DFT results

Formula	Space group	Method	Result
TlSe-type thallium indium diselenide	-	GGA-PBEsol	cell volume V 434.8 Å³; number of atoms in the cell 16
Ir7MnLa16O48	P-1	r²SCAN	cell volume V 1048 Å³; number of atoms in the cell 72
RuNbTe2	P2_1/c	r2SCAN+rVV10	cell volume V 382.2 Å³; number of atoms in the cell 16; volume per atom 23.89 Å³
V3W2	Fmmm	r2SCAN+SOC	cell volume V (Z = 4) 287.4 Å³